## LiPa2PuS4 (space group P2/m)
DFT (r2SCAN) results
Vzz(Li): 0.01 ×10²¹ V/m²